Q: What does r2SCAN give for BaCrSe2F (P21/m)?
A: The effective density of states for holes at T = 300 K is 1.6e+19 per cm³, the VB1–VB2 splitting in the spin channel of the VBM is 0.30 eV and the energy separation between the spin-up and spin-down valence-band maxima is 0.20 eV.

Task: estimate the r²SCAN+U result for LaVF6 (Fm-3m).
Answer: effective density of states for holes at T = 300 K 1.7e+21 per cm³ and VB1–VB2 splitting in the spin channel of the VBM 0.00 eV